ilmenite-type SnZnO3 (R-3, no. 148), Zn monovacancy, in the growth regime where the defect forms most readily by r²SCAN with HSE06 band edges => E_form at the VBM (q = +4) 1.87 eV, E_form at the VBM (q = +3) 2.00 eV, E_form at the VBM (q = +2) 2.77 eV, E_form at the VBM (q = 0) 5.00 eV, E_form at the VBM (q = -1) 5.99 eV, E_form at the VBM (q = -2) 7.41 eV
Cr2BiAgO8 (I-4, no. 82), Sr substitutional on Ag, in equilibrium with the host's decomposition products by r²SCAN with HSE06 band edges (remark: further charges may be stable; By its imaginary polar vibration the perfect crystal would distort at 0 K, and these numbers are for the undistorted form) => E_form at the VBM (q = +1) -1.49 eV
Bi2S6O21 (P-1, no. 2), Sn substitutional on Bi, 2i site at (0.33, 0.41, 0.72), under the growth conditions most favorable for the defect by r²SCAN with HSE06 band edges => E_form at the VBM (q = 0) 1.54 eV, E_form at the VBM (q = -1) 3.85 eV
AlCdCuTe3 (Cm, no. 8), F substitutional on Te, 2a site at x = 0.83, y = 0, z = 0.61, growth conditions giving the lowest defect formation energy by r²SCAN+rVV10 with HSE06 band edges => E_form at the VBM (q = +1) 1.90 eV, E_form at the VBM (q = 0) 2.65 eV, E_form at the VBM (q = -1) 3.18 eV, E_form at the VBM (q = -2) 5.32 eV, E_form at the VBM (q = -3) 6.90 eV
Ga5As3Se3 (Pmm2, no. 25), F substitutional on Se, 1b site (0, 0.5, 0.76), under growth conditions most favorable to the defect by r²SCAN+rVV10 with HSE06 band edges => E_form at the VBM (q = +1) 0.18 eV, E_form at the VBM (q = -1) 2.39 eV, E_form at the VBM (q = -2) 4.53 eV, E_form at the VBM (q = -3) 6.17 eV
SnCdCu2Se2S2 (Fmm2, no. 42), Sn monovacancy, in the growth regime where the defect forms most readily by r²SCAN with HSE06 band edges => E_form at the VBM (q = +2) 2.40 eV, E_form at the VBM (q = +1) 2.69 eV, E_form at the VBM (q = 0) 3.34 eV, E_form at the VBM (q = -1) 4.27 eV, E_form at the VBM (q = -2) 4.86 eV, E_form at the VBM (q = -4) 7.16 eV
ZrS2 (P63mc, no. 186), F substitutional on S, 2a site at x = 0, y = 0, z = 0.12, growth conditions giving the lowest defect formation energy by r²SCAN+rVV10 with HSE06 band edges => E_form at the VBM (q = +1) -0.58 eV, E_form at the VBM (q = 0) 1.18 eV
AgCuGa2O4 (P-6m2), Mg on Ga's site, in the growth that favours it most by r²SCAN with HSE06 band edges (remark: further charges may be stable) => E_form at the VBM (q = -1) 1.09 eV
Al4GaSb5 (Imm2, no. 44), Mn substitutional on Ga, in the growth regime where the defect forms most readily by r²SCAN+rVV10 with HSE06 band edges (remark: further charges may be stable) => E_form at the VBM (q = -1) 1.22 eV, E_form at the VBM (q = -2) 3.36 eV
PdTa2S6 (C2/m, no. 12), native Ta interstitial, in the growth regime where the defect forms most readily by r²SCAN+rVV10 with HSE06 band edges (remark: further charges may be stable) => E_form at the VBM (q = +5) 1.46 eV, E_form at the VBM (q = +4) 1.33 eV, E_form at the VBM (q = +3) 1.39 eV, E_form at the VBM (q = +2) 1.58 eV
Ta2CdBa3O9 (P-3m1, no. 164), N substitutional on O, Wyckoff 3e, fractional coordinates (0.5, 0, 0), defect formation energy minimized over allowed chemical potentials by r²SCAN with HSE06 band edges (remark: further charges may be stable) => E_form at the VBM (q = +1) 1.31 eV, E_form at the VBM (q = 0) 2.98 eV, E_form at the VBM (q = -1) 4.91 eV
NaSi (C2/c, no. 15), Ge substitutional on Si, Wyckoff position 8f (0.06, 0.2, 0.69), at the chemical potential limit most favorable to the defect by r²SCAN with HSE06 band edges => E_form at the VBM (q = +2) 0.65 eV, E_form at the VBM (q = +1) 0.32 eV, E_form at the VBM (q = 0) 0.03 eV, E_form at the VBM (q = -2) 3.95 eV